Formula & Space group & Method & Result \\
\hline
ordered Ba$_{0.5}$Sr$_{0.5}$HfO$_3$ & P4/mmm, #123 & DFT-PBE & unit cell volume 146.6 Å³; number of atoms in the cell 10; volume per atom 14.66 Å³ \\
Ba-Pd-In compound Ba$_4$PdIn$_3$ & Pmm2, #25 & DFT-r2SCAN & unit cell volume (Z = 1) 313.4 Å³ \\
HgCd4Cl8 & C2/m & r2SCAN+rVV10 & unit cell volume 670.3 Å³; number of atoms in the cell 26 \\
lead ruthenium oxide Pb$_3$Ru$_4$O$_{13}$ & Pmma, #51 & DFT-r2SCAN & unit cell volume 534.0 Å³; number of formula units Z 2 \\